DFT results

We ran r²SCAN + SOC on Cd1 Hg1 S2 (Pna2_1) (remark: The undoped crystal's own electrons and holes change the coefficient by 10 μV/K or more up to 10¹⁹ per cm³ at 900 K, and the second set's often at heavier doping and lower temperature too. Those values hang on the gap, and on giving electrons and holes the same relaxation time. r2SCAN usually makes a gap too narrow. HSE06 gives these bands a gap of 1.33 eV) and found that its intrinsic thermopower at 600 K is -487 μV/K and its intrinsic thermopower at 900 K is -315 μV/K.
When Cu2HfSe3 (C2/m) is calculated with r²SCAN + SOC (remark: The undoped crystal's own electrons and holes change the coefficient by 10 μV/K or more up to 10¹⁸ per cm³ at 600 K and up to 10¹⁹ at 900 K, and the second set's often at heavier doping and lower temperature too. Those values, of which some even have their sign reversed, hang on the gap, and on giving electrons and holes the same relaxation time. r2SCAN usually makes a gap too narrow), the intrinsic thermopower at 600 K is -177 μV/K and the intrinsic thermopower at 900 K is -157 μV/K.
We ran HSE06 + SOC on Ba1 Ge2 Rh2 (I4/mmm) and found that its intrinsic Seebeck coefficient along the a axis at 300 K is -2 μV/K, its intrinsic Seebeck coefficient along the a axis at 600 K is -5 μV/K, its intrinsic Seebeck coefficient along the a axis at 900 K is -9 μV/K, its Seebeck tensor component S_cc at 300 K without doping is 4 μV/K, its Seebeck tensor component S_cc at 600 K without doping is 8 μV/K and its Seebeck tensor component S_cc at 900 K without doping is 10 μV/K.
When Ba2GeTe2S2 (P21/m) is calculated with HSE06 + SOC, the intrinsic thermopower at 900 K is -208 μV/K.
We ran HSE06 + SOC on dibarium silicide (Ba2Si) (Pnma) and found that its intrinsic Seebeck coefficient along the a axis at 300 K is -349 μV/K, its intrinsic Seebeck coefficient along the a axis at 600 K is -161 μV/K, its intrinsic Seebeck coefficient along the a axis at 900 K is -112 μV/K, its thermopower S (undoped, b direction, 300 K) is 73 μV/K, its thermopower S (undoped, b direction, 600 K) is 51 μV/K and its thermopower S (undoped, b direction, 900 K) is 13 μV/K.
When Ba3 In2 P4 (C2/c) is calculated with HSE06 + SOC, the undoped thermopower at 900 K with ∇T along the direction of best electrical conduction is 536 μV/K, the S (undoped, second-best conducting axis, 900 K) is -462 μV/K and the thermopower S at 900 K (undoped, direction of third-highest electrical conductivity) is 5 μV/K.
When Ba1 Mg3 Sn2 (C2/m) is calculated with r²SCAN + SOC (remark: The undoped crystal's own electrons and holes change the coefficient by 10 μV/K or more up to 10²¹ per cm³ at 300 K, up to 10²¹ at 600 K and up to 10²¹ at 900 K, and the second set's often at heavier doping and lower temperature too. Those values hang on the overlap, and on giving electrons and holes the same relaxation time. r2SCAN can close a real gap. HSE06 gives these bands no gap), the undoped thermopower at 300 K with ∇T along the direction of best electrical conduction is 9 μV/K, the undoped thermopower at 600 K with ∇T along the direction of best electrical conduction is 17 μV/K, the undoped thermopower at 900 K with ∇T along the direction of best electrical conduction is 23 μV/K, the S (undoped, second-best conducting axis, 300 K) is 17 μV/K, the S (undoped, second-best conducting axis, 600 K) is 8 μV/K and the S (undoped, second-best conducting axis, 900 K) is -1 μV/K.
When As1 Nd1 O1 Ru1 (P4/nmm) is calculated with r²SCAN + SOC (remark: The undoped crystal's own electrons and holes change the coefficient by 10 μV/K or more up to 10²¹ per cm³ at 300 K, up to 10²¹ at 600 K and up to 10²¹ at 900 K, and the second set's often at heavier doping and lower temperature too. Those values hang on the overlap, and on giving electrons and holes the same relaxation time. r2SCAN can close a real gap. In the DFT code and without spin-orbit coupling, HSE06 gives these bands no gap), the intrinsic Seebeck coefficient along the a axis at 300 K is 3 μV/K, the intrinsic Seebeck coefficient along the a axis at 600 K is 4 μV/K, the intrinsic Seebeck coefficient along the a axis at 900 K is 5 μV/K, the Seebeck tensor component S_cc at 300 K without doping is -17 μV/K, the Seebeck tensor component S_cc at 600 K without doping is -14 μV/K and the Seebeck tensor component S_cc at 900 K without doping is -10 μV/K.
When Ba1 N4 Sr1 Ti2 (P4mm) is calculated with HSE06 + SOC, the intrinsic Seebeck coefficient along the a axis at 900 K is -500 μV/K.
When C1 Ga1 Sm3 (Pm-3m) is calculated with r²SCAN + SOC (remark: The undoped crystal's own electrons and holes change the coefficient by 10 μV/K or more up to 10²⁰ per cm³ at 300 K, up to 10²¹ at 600 K and up to 10²¹ at 900 K, and the second set's often at heavier doping and lower temperature too. Those values hang on the overlap, and on giving electrons and holes the same relaxation time. r2SCAN can close a real gap), the intrinsic thermopower at 300 K is 22 μV/K, the intrinsic thermopower at 600 K is 29 μV/K and the intrinsic thermopower at 900 K is 26 μV/K.
We ran HSE06 + SOC on Ag2 Be1 Ge1 Se4 (I-4) and found that its intrinsic Seebeck coefficient along the a axis at 900 K is -610 μV/K and its Seebeck tensor component S_cc at 900 K without doping is -627 μV/K.
When Hf3 S8 Zr1 (R-3m) is calculated with HSE06 + SOC, the intrinsic thermopower at 900 K is -229 μV/K.
We ran HSE06 + SOC on titanium(IV) sulfide (TiS2) (R-3m) and found that its intrinsic thermopower at 300 K is 397 μV/K, its intrinsic thermopower at 600 K is 199 μV/K and its intrinsic thermopower at 900 K is 139 μV/K.
We ran r²SCAN + SOC on As4 Be1 Mg1 Si2 (I-4) and found that its intrinsic thermopower at 900 K is -199 μV/K.
When As4 Sr5 (Cmce) is calculated with HSE06 + SOC, the intrinsic Seebeck coefficient along the a axis at 600 K is -946 μV/K, the intrinsic Seebeck coefficient along the a axis at 900 K is -407 μV/K, the thermopower S (undoped, b direction, 600 K) is -73 μV/K, the thermopower S (undoped, b direction, 900 K) is -105 μV/K, the Seebeck tensor component S_cc at 600 K without doping is 103 μV/K and the Seebeck tensor component S_cc at 900 K without doping is 37 μV/K.
When Sr4SnTe5 (I4/mmm) is calculated with r²SCAN + SOC (remark: The undoped crystal's own electrons and holes change the coefficient by 10 μV/K or more up to 10¹⁸ per cm³ at 900 K, and the second set's often at heavier doping and lower temperature too. Those values hang on the gap, and on giving electrons and holes the same relaxation time. r2SCAN usually makes a gap too narrow. HSE06 gives these bands a gap of 1.07 eV), the intrinsic Seebeck coefficient along the a axis at 600 K is 28 μV/K and the intrinsic Seebeck coefficient along the a axis at 900 K is -20 μV/K.
When Ca1 P2 (P2_1/c) is calculated with r²SCAN + SOC (remark: The undoped crystal's own electrons and holes change the coefficient by 10 μV/K or more up to 10¹⁸ per cm³ at 900 K, and the second set's often at heavier doping and lower temperature too. Those values hang on the gap, and on giving electrons and holes the same relaxation time. r2SCAN usually makes a gap too narrow. HSE06 gives these bands a gap of 1.52 eV), the undoped thermopower at 600 K with ∇T along the direction of best electrical conduction is 194 μV/K, the undoped thermopower at 900 K with ∇T along the direction of best electrical conduction is 104 μV/K, the S (undoped, second-best conducting axis, 600 K) is 208 μV/K, the S (undoped, second-best conducting axis, 900 K) is 127 μV/K, the thermopower S at 600 K (undoped, direction of third-highest electrical conductivity) is -426 μV/K and the thermopower S at 900 K (undoped, direction of third-highest electrical conductivity) is -293 μV/K.
When tantalum arsenide (TaAs) (I4_1md) is calculated with r²SCAN + SOC (remark: The undoped crystal's own electrons and holes change the coefficient by 10 μV/K or more up to 10²⁰ per cm³ at 300 K, up to 10²⁰ at 600 K and up to 10²¹ at 900 K, and the second set's often at heavier doping and lower temperature too. Those values, of which some even have their sign reversed, hang on the overlap, and on giving electrons and holes the same relaxation time. r2SCAN can close a real gap. HSE06 gives these bands no gap), the intrinsic Seebeck coefficient along the a axis at 300 K is 12 μV/K, the intrinsic Seebeck coefficient along the a axis at 600 K is -9 μV/K, the intrinsic Seebeck coefficient along the a axis at 900 K is -15 μV/K, the Seebeck tensor component S_cc at 300 K without doping is -33 μV/K, the Seebeck tensor component S_cc at 600 K without doping is -57 μV/K and the Seebeck tensor component S_cc at 900 K without doping is -57 μV/K.
We ran r²SCAN + SOC on Al1 Ge1 Sm1 (I4_1md) (remark: The undoped crystal's own electrons and holes change the coefficient by 10 μV/K or more up to 10²⁰ per cm³ at 300 K, up to 10²⁰ at 600 K and up to 10²¹ at 900 K, and the second set's often at heavier doping and lower temperature too. Those values, of which some even have their sign reversed, hang on the overlap, and on giving electrons and holes the same relaxation time. r2SCAN can close a real gap. In the DFT code and without spin-orbit coupling, HSE06 gives these bands no gap) and found that its intrinsic thermopower at 300 K is -3 μV/K, its intrinsic thermopower at 600 K is 4 μV/K and its intrinsic thermopower at 900 K is 3 μV/K.
We ran r²SCAN + SOC on Cu2 Te3 Zr1 (C2/m) (remark: The undoped crystal's own electrons and holes change the coefficient by 10 μV/K or more up to 10¹⁹ per cm³ at 300 K, up to 10²⁰ at 600 K and up to 10²⁰ at 900 K, and the second set's often at heavier doping and lower temperature too. Those values, of which some even have their sign reversed, hang on the overlap, and on giving electrons and holes the same relaxation time. r2SCAN can close a real gap. HSE06 gives these bands a gap of 0.19 eV) and found that its intrinsic thermopower at 300 K is -5 μV/K, its intrinsic thermopower at 600 K is -8 μV/K and its intrinsic thermopower at 900 K is -11 μV/K.
When Mg9Si5 (P63/m) is calculated with HSE06 + SOC, the intrinsic Seebeck coefficient along the a axis at 300 K is -343 μV/K, the intrinsic Seebeck coefficient along the a axis at 600 K is -233 μV/K, the intrinsic Seebeck coefficient along the a axis at 900 K is -147 μV/K, the Seebeck tensor component S_cc at 600 K without doping is 71 μV/K and the Seebeck tensor component S_cc at 900 K without doping is 43 μV/K.
We ran r²SCAN + SOC on Ca2RhTaO6 (P21/c) (remark: The undoped crystal's own electrons and holes change the coefficient by 10 μV/K or more up to 10¹⁸ per cm³ at 900 K, and the second set's often at heavier doping and lower temperature too. Those values hang on the gap, and on giving electrons and holes the same relaxation time. r2SCAN usually makes a gap too narrow. HSE06 gives these bands a gap of 2.93 eV; The holes are so heavy that they may hop rather than move in bands, which the calculation assumes) and found that its undoped thermopower at 900 K with ∇T along the direction of best electrical conduction is -784 μV/K, its S (undoped, second-best conducting axis, 900 K) is -793 μV/K and its thermopower S at 900 K (undoped, direction of third-highest electrical conductivity) is -814 μV/K.
We ran r²SCAN + SOC on As2 Ru3 Ti2 (R3m) (remark: The undoped crystal's own electrons and holes change the coefficient by 10 μV/K or more up to 10¹⁸ per cm³ at 600 K and up to 10¹⁹ at 900 K, and the second set's often at heavier doping and lower temperature too. Those values hang on the gap, and on giving electrons and holes the same relaxation time. r2SCAN usually makes a gap too narrow. HSE06 gives these bands a gap of 0.86 eV) and found that its intrinsic Seebeck coefficient along the a axis at 300 K is 376 μV/K, its intrinsic Seebeck coefficient along the a axis at 600 K is 220 μV/K, its intrinsic Seebeck coefficient along the a axis at 900 K is 214 μV/K, its Seebeck tensor component S_cc at 300 K without doping is -333 μV/K, its Seebeck tensor component S_cc at 600 K without doping is -130 μV/K and its Seebeck tensor component S_cc at 900 K without doping is -14 μV/K.
When Ba1 Ga1 Ge1 H1 (P3m1) is calculated with HSE06 + SOC, the intrinsic thermopower at 600 K is -288 μV/K and the intrinsic thermopower at 900 K is -230 μV/K.
When As2 Ba2 Cd1 (Cmc2_1) is calculated with r²SCAN + SOC (remark: The undoped crystal's own electrons and holes change the coefficient by 10 μV/K or more up to 10¹⁸ per cm³ at 900 K, and the second set's often at heavier doping and lower temperature too. Those values hang on the gap, and on giving electrons and holes the same relaxation time. r2SCAN usually makes a gap too narrow. HSE06 gives these bands a gap of 1.03 eV), the intrinsic thermopower at 600 K is -325 μV/K and the intrinsic thermopower at 900 K is -240 μV/K.
When Cu1 Sr1 Te3 Y1 (Cmcm) is calculated with r²SCAN + SOC (remark: The undoped crystal's own electrons and holes change the coefficient by 10 μV/K or more up to 10¹⁹ per cm³ at 900 K, and the second set's often at heavier doping and lower temperature too. Those values hang on the gap, and on giving electrons and holes the same relaxation time. r2SCAN usually makes a gap too narrow. HSE06 gives these bands a gap of 0.97 eV), the intrinsic Seebeck coefficient along the a axis at 600 K is -139 μV/K, the intrinsic Seebeck coefficient along the a axis at 900 K is -140 μV/K, the thermopower S (undoped, b direction, 600 K) is -50 μV/K, the thermopower S (undoped, b direction, 900 K) is -28 μV/K, the Seebeck tensor component S_cc at 600 K without doping is 296 μV/K and the Seebeck tensor component S_cc at 900 K without doping is 220 μV/K.
We ran HSE06 + SOC on indium monotelluride (InTe) (R3m) and found that its intrinsic thermopower at 600 K is -60 μV/K and its intrinsic thermopower at 900 K is -69 μV/K.
We ran HSE06 + SOC on Ag1 Ga4 In1 Te8 (C2) and found that its intrinsic thermopower at 600 K is -372 μV/K and its intrinsic thermopower at 900 K is -276 μV/K.
We ran r²SCAN + SOC on In1 P1 Pt5 (P4/mmm) (remark: The undoped crystal's own electrons and holes change the coefficient by 10 μV/K or more up to 10²⁰ per cm³ at 300 K, up to 10²¹ at 600 K and up to 10²¹ at 900 K, and the second set's often at heavier doping and lower temperature too. Those values, of which some even have their sign reversed, hang on the overlap, and on giving electrons and holes the same relaxation time. r2SCAN can close a real gap. HSE06 gives these bands no gap) and found that its intrinsic Seebeck coefficient along the a axis at 300 K is 4 μV/K, its intrinsic Seebeck coefficient along the a axis at 600 K is 5 μV/K, its intrinsic Seebeck coefficient along the a axis at 900 K is 3 μV/K, its Seebeck tensor component S_cc at 300 K without doping is -7 μV/K, its Seebeck tensor component S_cc at 600 K without doping is -14 μV/K and its Seebeck tensor component S_cc at 900 K without doping is -21 μV/K.
When Ga1 Ge1 Se1 (R-3m) is calculated with r²SCAN + SOC (remark: The undoped crystal's own electrons and holes change the coefficient by 10 μV/K or more up to 10¹⁸ per cm³ at 900 K, and the second set's often at heavier doping and lower temperature too. Those values hang on the gap, and on giving electrons and holes the same relaxation time. r2SCAN usually makes a gap too narrow. HSE06 gives these bands a gap of 0.98 eV), the intrinsic thermopower at 600 K is -260 μV/K and the intrinsic thermopower at 900 K is -193 μV/K.
We ran r²SCAN + SOC on Ag9 Ga1 S6 (P1) (remark: The undoped crystal's own electrons and holes change the coefficient by 10 μV/K or more up to 10¹⁹ per cm³ at 600 K and up to 10²⁰ at 900 K, and the second set's often at heavier doping and lower temperature too. Those values, of which some even have their sign reversed, hang on the gap, and on giving electrons and holes the same relaxation time. r2SCAN usually makes a gap too narrow. HSE06 gives these bands a gap of 0.89 eV) and found that its thermopower S at 300 K (undoped, direction of third-highest electrical conductivity) is -503 μV/K, its thermopower S at 600 K (undoped, direction of third-highest electrical conductivity) is -253 μV/K and its thermopower S at 900 K (undoped, direction of third-highest electrical conductivity) is -183 μV/K.
We ran r²SCAN + SOC on BaLa2In2S7 (Pbam) and found that its intrinsic Seebeck coefficient along the a axis at 900 K is -381 μV/K, its thermopower S (undoped, b direction, 900 K) is -959 μV/K and its Seebeck tensor component S_cc at 900 K without doping is -882 μV/K.